compound & symmetry & functional & result \\
\hline
Cd3Se4Sn & No. 121 & r2SCAN+SOC & cell volume V 496.2 Å³; number of atoms in the cell 16; volume per atom 31.01 Å³ \\
CFe2SiSm & No. 63 & DFT (PBE) & cell volume V 273.0 Å³; number of atoms in the cell 20; volume per atom 13.65 Å³ \\
Ga3PAsSb & Imm2 & DFT (r2SCAN) & cell volume V 285.3 Å³; number of atoms in the cell 12 \\
SrMgSbBr & R-3m & r2SCAN+rVV10 & cell volume V (hexagonal axes) 761.5 Å³; number of formula units Z 6 \\
Cl2OSi & No. 2 & r2SCAN+rVV10 & cell volume V 549.6 Å³; number of formula units Z 6 \\
LaLiPd2 & No. 225 & DFT (PBEsol) & cell volume V 315.4 Å³; number of formula units Z 4 \\
Hg2S3SeZn2 & No. 156 & PBE+D3 & cell volume V 188.1 Å³; number of formula units Z 1 \\
CdCl6KSb & No. 149 & HISS+SOC & cell volume V (Z = 1) 282.3 Å³; volume per atom 31.37 Å³ \\
TiNiSi & F-43m & PET-OMat-S (machine-learned potential) & cell volume V 173.5 Å³; number of atoms in the cell 12 \\
BaAu2SiS4 & C2221 & r2SCANh & cell volume V (Z = 4) 782.4 Å³ \\
KLaF4 & P4/mmm & DFT (r2SCAN) & cell volume V 102.6 Å³; number of atoms in the cell 6; volume per atom 17.10 Å³ \\
Ba4O11Ta2Zn2 & No. 139 & DFT (r2SCAN) & cell volume V (38 atoms) 542.3 Å³ \\